DFT results

- tetragonal Cu₃BS₄ [I4̄2m, #121]: HSE06 cell volume V (Z = 2) 254.0 Å³
- monoclinic NaFeCrO₄ [Pc, #7]: r2SCAN+U unit cell volume (14 atoms) 168.6 Å³
- rhombohedral CdBi₆ [R3̄, #148]: r2SCAN+rVV10 volume of the conventional unit cell (hexagonal axes) 676.6 Å³, number of formula units Z 3
- TaPdZn2 [P4/mmm]: HSE06 unit cell volume (4 atoms) 60.31 Å³
- tetragonal MgPbF₆ [P4/mmm, #123]: PBEsol unit cell volume (Z = 1) 143.0 Å³
- monoclinic Ba₃Cu₆SiGe₂ [C2/m, #12]: HSE06 unit cell volume (24 atoms) 533.7 Å³
- orthorhombic BaSrZrO₄ [Cmcm, #63]: SevenNet-0 (machine-learned potential) unit cell volume 469.3 Å³, number of atoms in the cell 28
- trigonal La₂Pd₆Zn [P3̄m1, #164]: PET-OMAD-S (machine-learned potential) unit cell volume (9 atoms) 167.3 Å³
- tetragonal Cs₃BrI₂ [P4/mmm, #123]: PBEsol unit cell volume (Z = 1) 260.1 Å³
- rhombohedral Ho₃Au₄ [R3̄, #148]: PBE volume of the unit cell (hexagonal axes) 938.3 Å³, number of formula units Z 6
- Ti2Nb2MoC5 [R-3m]: MACE-MPA-0 (machine-learned potential) volume of the unit cell (hexagonal axes, Z = 3) 321.9 Å³, volume per atom 10.73 Å³
- kesterite-type Cu₂ZnSiTe₄: r2SCAN+rVV10 volume of the unit cell (16 atoms) 419.2 Å³
- rhombohedral potassium bromate [R3m, #160]: PBEsol cell volume (hexagonal axes) 249.7 Å³, number of atoms in the cell 15
- hexagonal Hf₃GeC₂ [P6₃/mmc, #194]: r2SCAN conventional cell volume 176.9 Å³, number of formula units Z 2, volume per atom 14.74 Å³
- tetragonal Pt₃PdFe₄ [P4mm, #99]: PBEsol cell volume V 106.8 Å³, number of formula units Z 1, volume per atom 13.35 Å³
- ScNaF4 [R-3m]: SevenNet-0 (machine-learned potential) unit cell volume (hexagonal axes, Z = 3) 228.5 Å³
- Heusler Pd2HfAl [Fm-3m]: RPBE cell volume V 272.0 Å³, number of formula units Z 4
- A15 Nb₃In: r2SCAN unit cell volume (8 atoms) 149.4 Å³
- trigonal Cd₅HgS₂Te₄ [P3m1, #156]: PET-OMat-S (machine-learned potential) volume of the conventional unit cell 394.3 Å³, number of atoms in the cell 12
- tetragonal Hf₃NbFe₄ [P4/mmm, #123]: r2SCAN unit-cell volume (Z = 1) 121.8 Å³
- orthorhombic SnSiO₄ [Pmmm, #47]: MACE-MPA-0 (machine-learned potential) conventional cell volume 125.2 Å³, number of atoms in the cell 12, volume per atom 10.43 Å³
- rhombohedral NaEu₃O₂F₃ [R3m, #160]: PBE volume of the unit cell (hexagonal axes, 27 atoms) 444.1 Å³
- Fe3CoPt4 [C2/m]: EAM (force field) unit cell volume (Z = 2) 205.5 Å³
- monoclinic Sc₃Ti₃P₂As₃Sb [Cm, #8]: HSE06 cell volume V (24 atoms) 447.4 Å³